Calculated properties

1. TlF3 (space group #71): r2SCAN volume of the unit cell 232.3 Å³, number of formula units Z 4
2. K3Y2(AsO4)3 (space group Ia-3d): HSE06 cell volume V (Z = 8) 2363 Å³
3. MgTi2C (space group #166): PET-OMat-S (machine-learned potential) unit cell volume (hexagonal axes, Z = 3) 185.1 Å³
4. Ni2GeSi (space group #11): r2SCAN cell volume (8 atoms) 100.8 Å³